Simulation summary

[DFT-r2SCAN] Co5Ir3 (Cmmm): cell volume V (16 atoms) = 200.2 Å³